{"compound": "SrGaSbO5", "space_group": "C2/c, No. 15", "method": "r²SCAN", "heat capacity at constant volume (50 K) [J/(mol K)]": 24.0, "heat capacity at constant volume (100 K) [J/(mol K)]": 63.2, "heat capacity at constant volume (200 K) [J/(mol K)]": 120.0, "heat capacity at constant volume (298 K) [J/(mol K)]": 151.2, "heat capacity at constant volume (600 K) [J/(mol K)]": 184.0, "heat capacity at constant volume (1000 K) [J/(mol K)]": 193.6}
{"compound": "Li2CeP2", "space_group": "P-3m1, No. 164", "method": "r²SCAN", "heat capacity at constant volume (50 K) [J/(mol K)]": 17.0, "heat capacity at constant volume (100 K) [J/(mol K)]": 53.0, "heat capacity at constant volume (200 K) [J/(mol K)]": 95.5, "heat capacity at constant volume (298 K) [J/(mol K)]": 110.0, "heat capacity at constant volume (600 K) [J/(mol K)]": 121.0, "heat capacity at constant volume (1000 K) [J/(mol K)]": 123.5}
{"compound": "Sr2FeRhO6", "space_group": "R-3, No. 148", "method": "r2SCAN+U", "heat capacity at constant volume (50 K) [J/(mol K)]": 36, "heat capacity at constant volume (100 K) [J/(mol K)]": 96, "heat capacity at constant volume (200 K) [J/(mol K)]": 170, "heat capacity at constant volume (298 K) [J/(mol K)]": 204, "heat capacity at constant volume (600 K) [J/(mol K)]": 236, "heat capacity at constant volume (1000 K) [J/(mol K)]": 244}
{"compound": "Sc2Co21B6", "space_group": "Fm-3m, No. 225", "method": "r²SCAN", "heat capacity at constant volume (50 K) [J/(mol K)]": 84, "heat capacity at constant volume (100 K) [J/(mol K)]": 302, "heat capacity at constant volume (200 K) [J/(mol K)]": 531, "heat capacity at constant volume (298 K) [J/(mol K)]": 618, "heat capacity at constant volume (600 K) [J/(mol K)]": 693, "heat capacity at constant volume (1000 K) [J/(mol K)]": 713}